Calculations on rhombohedral Zn<sub>4</sub>GaSbTe<sub>4</sub> [R3m, rhombohedral] with G₀W₀@r2SCAN (with r2SCAN's spin-orbit coupling added) yield a theoretical lowest direct energy gap at the G0W0 level including spin–orbit interaction of 1.61 eV and a theoretical G0W0+SOC direct–fundamental gap difference of 0.00 eV.